At the DFT (r2SCAN) level, NbSc3N4 in P63/mmc shows a volume of the conventional unit cell (Z = 2) of 176.6 Å³.
At the DFT-PBEsol level, NbZr4ScSi4 in P4/m shows a volume of the conventional unit cell (10 atoms) of 177.9 Å³ and a volume per atom of 17.79 Å³.
According to DFT (r2SCAN), YNi2B2C in I4/mmm has a volume of the conventional unit cell of 128.8 Å³ and a number of atoms in the cell of 12.
At the SG4 level, In4Cu4AgNi3 in P3m1 shows a volume of the conventional unit cell (12 atoms) of 175.5 Å³.
At the hybrid DFT (HSE06) level, Sn2Pb3MgSe6 in P3m1 shows a volume of the conventional unit cell (12 atoms) of 325.6 Å³.
According to PET-OMAD-S (machine-learned potential), Mo3Nb2ZrN6 in P3m1 has a volume of the conventional unit cell (Z = 1) of 125.0 Å³.
At the DFT (r2SCAN) level, YbBCO (Cu3YbBa2O7) shows a volume of the conventional unit cell (Z = 1) of 170.4 Å³ and a volume per atom of 13.11 Å³.
According to DFT (r2SCAN), Mn5TeCl9 in P21212 has a volume of the conventional unit cell of 1375 Å³ and a number of formula units Z of 4.